## C₃Mn₄Mo₂Zn₃ (No. 15)
r2SCAN results
E_above_hull: 54 meV per atom
cohesive energy: 4.36 eV per atom
density of states at the Fermi level: 0.14 per eV per atom
unenhanced Sommerfeld coefficient γ: 4.0 mJ/(mol K²)
ρ: 7.44 g/cm³

## YbBe2Si2 (P4/nmm)
r2SCAN results
E_above_hull: 17 meV per atom
cohesive energy: 4.16 eV per atom
density of states at the Fermi level: 0.21 per eV per atom
unenhanced Sommerfeld coefficient γ: 2.50 mJ/(mol K²)
ρ: 5.80 g/cm³
SOC-corrected formation energy: -0.368 eV per atom

## Mn₂Na₃PuSe₆ (No. 12)
r2SCAN results
E_above_hull: 13 meV per atom
cohesive energy: 3.61 eV per atom
density of states at the Fermi level: 0.28 per eV per atom
unenhanced Sommerfeld coefficient γ: 7.9 mJ/(mol K²)
ρ: 5.33 g/cm³
SOC-corrected formation energy: -1.266 eV per atom

## CaZn (No. 63)
r2SCAN results
E_above_hull: 0.0 meV per atom
cohesive energy: 2.03 eV per atom
density of states at the Fermi level: 0.75 per eV per atom
unenhanced Sommerfeld coefficient γ: 3.54 mJ/(mol K²)
ρ: 3.35 g/cm³
experiment: density = 3.23 g/cm³ (CrB type, X-ray density, X-ray diffraction)